At the DFT (r2SCAN) level, Na2ZnB6O11 (C2/c) shows an isochoric heat capacity (50 K) of 50 J/(mol K), an isochoric heat capacity (100 K) of 120 J/(mol K), an isochoric heat capacity (200 K) of 212 J/(mol K), an isochoric heat capacity (298 K) of 282 J/(mol K), an isochoric heat capacity (600 K) of 402 J/(mol K) and an isochoric heat capacity (1000 K) of 456 J/(mol K).
According to PBEsol+DMFT, Zr2Ni4AlSb (C2/m) has an electronic heat capacity coefficient γ of 12.544 mJ/(mol K²).
At the r²SCAN+rVV10 level, Ga17Se83 glass (at.%) (remark: a learned potential made the glass) shows a vibrational entropy at 300 K of 5.08 k_B per atom and a zero-point energy of 25.8 meV/atom.
At the r²SCAN+U level, Ge1 Mg1 Ni1 O4 (Imma) shows a vibrational entropy (50 K) of 2.8 J/(mol K), a vibrational entropy (100 K) of 16.8 J/(mol K), a vibrational entropy (200 K) of 61.6 J/(mol K), a vibrational entropy (298 K) of 106.4 J/(mol K), a vibrational entropy (600 K) of 207.9 J/(mol K) and a vibrational entropy (1000 K) of 291.9 J/(mol K).
At the DFT (r2SCAN) level, Al4 Au3 Eu2 Si2 (Cmmm) shows an energy above hull of 0.0 meV/atom, a cohesive energy of 4.16 eV/atom, a states at Fermi level of 0.50 per eV per atom, an unenhanced Sommerfeld coefficient of 13.1 mJ/(mol K²), a density of 8.02 g/cm³ and a formation energy with spin-orbit coupling of -0.707 eV/atom.
According to PBEsol+DMFT, Ga2 Ru1 (I4/mmm) has an electronic heat capacity coefficient γ of 1.518 mJ/(mol K²).
According to a learned potential, harmonic, on a structure that the potential relaxed and DFT didn't, Al6 Pd5 (P-3m1) has a ratio of the lowest phonon gap's upper edge to its lower (1 if there is no gap) by a learned potential of 1.05, a zero-point energy by a learned potential of 36.2 meV per atom and a vibrational entropy at 298 K by a learned potential of 339 J/(mol K).
At the PBEsol+DMFT level, Ba1 F1 Ni1 P1 (P4/nmm) ((001) plane strained biaxially by -1.6%) shows an electronic heat capacity coefficient γ of 3.484 mJ/(mol K²).
At the DFT (r2SCAN) level, Hf1 Pd2 Ti1 (P4/mmm) shows an energy above hull of 85 meV/atom, a cohesive energy of 5.38 eV/atom, a states at Fermi level of 0.68 per eV per atom, an unenhanced Sommerfeld coefficient of 6.40 mJ/(mol K²), a density of 10.93 g/cm³ and a formation energy with spin-orbit coupling of -0.570 eV/atom.
At the DFT (r2SCAN) level, Pd1 Rh2 Y4 (R-3m) shows an energy above hull of 31 meV/atom, a cohesive energy of 5.27 eV/atom, a states at Fermi level of 0.46 per eV per atom, an unenhanced Sommerfeld coefficient of 7.63 mJ/(mol K²) and a density of 6.92 g/cm³.
According to PBEsol+DMFT, Mn1 P1 Ta4 (P4/mcc) has an electronic heat capacity coefficient γ of 16.098 mJ/(mol K²).
At the DFT (r2SCAN) level, Cu1 Sb2 Tb1 (P4/nmm) (remark: 4f levels left out) shows an energy above hull of 0.0 meV/atom, a states at Fermi level of 0.30 per eV per atom, an unenhanced Sommerfeld coefficient of 2.84 mJ/(mol K²), a density of 8.47 g/cm³ and a formation energy with spin-orbit coupling of -0.718 eV/atom.
According to DFT (PBEsol), orthorhombic Ag2Se has a lowest optical phonon at the zone centre (negative if imaginary) of 30.34 cm⁻¹, a mean linear thermal expansion coefficient at 300 K of 18.67 10⁻⁶/K, a mean Grüneisen parameter at 300 K of 1.788, a heat capacity at constant pressure at 300 K of 75.30 J/(mol K) and an entropy at 298.15 K of 142.68 J/(mol K). Experimentally, Ag2Se (P212121) has a linear thermal expansion coefficient of 31.8 10⁻⁶/K (orthorhombic, 295 to 373 K, average over axes, X-ray diffraction), a heat capacity of 81.76 J/(mol K) (298 K) and a standard entropy of 150.7 J/(mol K) (orthorhombic, 298 K).
At the DFT (r2SCAN) level, Mg3 Sc4 (I4/mmm) shows an energy above hull of 0.0 meV/atom, a cohesive energy of 3.07 eV/atom, a states at Fermi level of 0.53 per eV per atom, an unenhanced Sommerfeld coefficient of 8.82 mJ/(mol K²) and a density of 2.51 g/cm³.
At the DFT (r2SCAN) level, C1 Co2 Ge1 Y1 (Cmcm) shows an energy above hull of 0.0 meV/atom, a cohesive energy of 5.46 eV/atom, a states at Fermi level of 0.32 per eV per atom, an unenhanced Sommerfeld coefficient of 3.75 mJ/(mol K²) and a density of 7.17 g/cm³.
At the r²SCAN+rVV10 level, amorphous Si6Se94 (remark: a learned potential made the glass) shows a vibrational entropy at 300 K of 5.22 k_B per atom and a zero-point energy of 26.7 meV/atom.
At the DFT (r2SCAN) level, Zn2In2Sn (P4/mbm) shows an energy above hull of 125 meV/atom, a cohesive energy of 2.08 eV/atom, a states at Fermi level of 0.42 per eV per atom, an unenhanced Sommerfeld coefficient of 4.95 mJ/(mol K²), a density of 7.20 g/cm³ and a formation energy with spin-orbit coupling of 0.120 eV/atom.
According to DFT (r2SCAN), Hf1 Nb1 Ta14 (Cmmm) has an energy above hull of 39 meV/atom, a cohesive energy of 7.73 eV/atom, a states at Fermi level of 1.30 per eV per atom, an unenhanced Sommerfeld coefficient of 49.0 mJ/(mol K²), a density of 15.96 g/cm³ and a formation energy with spin-orbit coupling of 0.030 eV/atom.
According to PBEsol+DMFT, Pd6 Ta1 Zn1 (P-6m2) has an electronic heat capacity coefficient γ of 5.024 mJ/(mol K²).
At the DFT (r2SCAN) level, Ca1 Ga2 S2 Se2 (Cccm) shows an isochoric heat capacity (50 K) of 52.5 J/(mol K), an isochoric heat capacity (100 K) of 105.7 J/(mol K), an isochoric heat capacity (200 K) of 148.4 J/(mol K), an isochoric heat capacity (298 K) of 161.7 J/(mol K), an isochoric heat capacity (600 K) of 171.5 J/(mol K) and an isochoric heat capacity (1000 K) of 173.6 J/(mol K).
At the r²SCAN+rVV10 level, Cs1 S2 Tm1 (R-3m) shows an isochoric heat capacity (50 K) of 36.4 J/(mol K), an isochoric heat capacity (100 K) of 65.6 J/(mol K), an isochoric heat capacity (200 K) of 88.0 J/(mol K), an isochoric heat capacity (298 K) of 94.0 J/(mol K), an isochoric heat capacity (600 K) of 98.4 J/(mol K) and an isochoric heat capacity (1000 K) of 99.2 J/(mol K).
At the DFT (r2SCAN) level, Fe2 V1 Zn1 (Fm-3m) shows an energy above hull of 146 meV/atom, a cohesive energy of 3.83 eV/atom, a states at Fermi level of 1.25 per eV per atom, an unenhanced Sommerfeld coefficient of 11.76 mJ/(mol K²) and a density of 7.47 g/cm³.
At the DFT (r2SCAN) level, Ag1 Cu1 P1 S4 (I-4) shows a vibrational entropy (50 K) of 35.0 J/(mol K), a vibrational entropy (100 K) of 84.0 J/(mol K), a vibrational entropy (200 K) of 163.8 J/(mol K), a vibrational entropy (298 K) of 221.9 J/(mol K), a vibrational entropy (600 K) of 335.3 J/(mol K) and a vibrational entropy (1000 K) of 422.8 J/(mol K).
According to DFT (r2SCAN), Cr3 Fe2 V4 (P-3m1) has an energy above hull of 46 meV/atom, a cohesive energy of 4.29 eV/atom, a states at Fermi level of 0.71 per eV per atom, an unenhanced Sommerfeld coefficient of 15.12 mJ/(mol K²) and a density of 6.83 g/cm³.